First-principles data

KInTe2 in I4/mcm, using the TlInTe2 cell parameters | HSE | computed band gap 1.62 eV
ScTaO4 in C2/c, -3.6% biaxial strain in the (001) plane, other dimensions held | HSE | computed band gap 5.46 eV